1. MnPF (space group P-1), 300 K: DFT-r2SCAN cubic anharmonic force as a percentage of the harmonic force at classical thermal displacements 24, 100 × τ<sub>4ph</sub>⁻¹/τ<sub>total</sub>⁻¹ for heat-carrying modes 7, 100 × κ<sub>C</sub>/(κ<sub>P</sub> + κ<sub>C</sub>) 5
2. AlVAsO<sub>6</sub> (space group P4<sub>2</sub>nm), 300 K: r²SCAN+U cubic anharmonic force as a percentage of the harmonic force at classical thermal displacements 11, 100 × τ<sub>4ph</sub>⁻¹/τ<sub>total</sub>⁻¹ for heat-carrying modes 3, 100 × κ<sub>C</sub>/(κ<sub>P</sub> + κ<sub>C</sub>) 2